* K3AgMn2Cl8 in P-3m1: HSE06 hybrid DFT largest unsigned sphere-projected magnetic moment among manganese sites 4.27 μB